DFT results

According to r²SCAN, the iridium platinum germanide Ir3PtGe6 in R3 has a volume of the unit cell (hexagonal axes, Z = 3) of 547.8 Å³.

According to r²SCAN, calcite-type AlBO3 has a volume of the unit cell (hexagonal axes, Z = 6) of 237.3 Å³.

At the r²SCAN level, the lithium copper gallium selenide LiCuGa2Se4 in I-42m shows a volume of the unit cell (Z = 2) of 356.7 Å³.

According to PBEsol, the titanium cobalt germanide TiCoGe in P-62m has a volume of the unit cell of 119.4 Å³ and a number of atoms in the cell of 9.

According to HSE06+D3, Hf2SSe5Zr in Cm has a volume of the unit cell (Z = 2) of 454.2 Å³.

According to r²SCAN, intermetallic Mg2HfRh4Sn in P4/mmm has a volume of the unit cell of 125.3 Å³ and a number of formula units Z of 1.

According to MACE-MPA-0 (machine-learned potential), the magnesium cadmium antimonide MgCd2Sb2 in P-3m1 has a volume of the unit cell (5 atoms) of 137.9 Å³ and a volume per atom of 27.58 Å³.

According to PET-OMAD-S (machine-learned potential), intermetallic CaLaPdZn2 in C2 has a volume of the unit cell of 217.7 Å³ and a number of atoms in the cell of 10.

According to PBE, body-centered cubic Mo has a volume of the unit cell (2 atoms) of 31.53 Å³ and a volume per atom of 15.76 Å³.

At the PET-OMat-S (machine-learned potential) level, CdS2Se3Zn4 in I-4m2 shows a volume of the unit cell of 466.3 Å³ and a number of formula units Z of 2.

According to r2SCAN+rVV10, Fr2HSb in I4mm has a volume of the unit cell (Z = 2) of 390.7 Å³.

At the r²SCAN level, the potassium lithium platinum sulfide KLiPtS3 in Cmcm shows a volume of the unit cell (Z = 4) of 476.9 Å³ and a volume per atom of 19.87 Å³.

According to r²SCAN, intermetallic Fe3Co in P4/mmm has a volume of the unit cell of 45.72 Å³ and a number of formula units Z of 1.

According to PBE, intermetallic Rb2SnBi2 in Ibam has a volume of the unit cell of 954.4 Å³ and a number of formula units Z of 4.

According to PBEsol, intermetallic Sr2RhAg in P4/mmm has a volume of the unit cell of 100.2 Å³ and a number of formula units Z of 1.

According to r2SCAN+SOC, intermetallic WPd3Cu2 in P4/mmm has a volume of the unit cell of 83.06 Å³, a number of atoms in the cell of 6 and a volume per atom of 13.84 Å³.

At the r²SCAN level, intermetallic CaZn2 in P6_3/mmc shows a volume of the unit cell of 233.6 Å³ and a number of atoms in the cell of 12.

At the r²SCAN level, Ge3LiSbTe5 in R3m shows a volume of the unit cell (hexagonal axes) of 842.4 Å³ and a number of atoms in the cell of 30.

At the r²SCAN level, the platinum indium phosphide Pt5InP in P4/mmm shows a volume of the unit cell of 110.3 Å³ and a number of formula units Z of 1.

According to PET-OMat-S (machine-learned potential), intermetallic Zr2IrZn in P2_1/m has a volume of the unit cell (8 atoms) of 151.3 Å³.

At the PBE+U level, the europium zirconium tin oxide Eu5ZrSn4O15 in R-3m shows a volume of the unit cell (hexagonal axes) of 1050 Å³, a number of formula units Z of 3 and a volume per atom of 14.00 Å³.

At the r²SCAN level, the vanadium tungsten cobalt germanide VW3Co4Ge4 in Pm shows a volume of the unit cell (12 atoms) of 156.2 Å³ and a volume per atom of 13.02 Å³.

At the revPBE level, rock-salt CTa shows a volume of the unit cell (8 atoms) of 90.77 Å³.

At the r2SCAN+rVV10 level, the tin silicide SnSi7 in P3m1 shows a volume of the unit cell of 173.1 Å³, a number of formula units Z of 1 and a volume per atom of 21.63 Å³.

At the PBE level, the niobium molybdenum nitride NbMo3N4 in P2/m shows a volume of the unit cell (Z = 1) of 82.19 Å³.

At the r2SCAN+rVV10 level, the potassium actinium protactinium telluride K2Ac2PaTe6 in C2/m shows a volume of the unit cell (Z = 2) of 929.9 Å³.

At the PET-OMat-S (machine-learned potential) level, CdGeK2Se4 in I-4 shows a volume of the unit cell (Z = 2) of 515.7 Å³ and a volume per atom of 32.23 Å³.

According to HSE06+D3, double perovskite O6Sr2TaY has a volume of the unit cell of 273.6 Å³ and a number of atoms in the cell of 20.

According to r²SCAN, intermetallic KNb3Sn2Bi2 in Fmmm has a volume of the unit cell of 1699 Å³ and a number of formula units Z of 8.

At the RPBE level, the lead germanide PbGe7 in P3m1 shows a volume of the unit cell of 214.7 Å³ and a number of formula units Z of 1.

At the r²SCAN level, HgZnTe2 in Pmc21 shows a volume of the unit cell of 254.7 Å³, a number of formula units Z of 2 and a volume per atom of 31.83 Å³.

According to MACE-MPA-0 (machine-learned potential), HfZrO4 in I41/a has a volume of the unit cell (24 atoms) of 277.0 Å³.